## cubic Ti3AlN(100)/cubic Li2Te(111) interface, fit 2
r2SCAN+rVV10 results
remark: this method failed a lab check: work of separation
work of separation: 0.820 J/m²

## Cs3FeMo2(SO4)6 (P-3)
r2SCAN+U results
remark: the magnetic order is undecided
largest atomic moment: 4.08 μB
magnetisation: 0.02 T
lead of parallel spins over the best other order: -9 meV per magnetic atom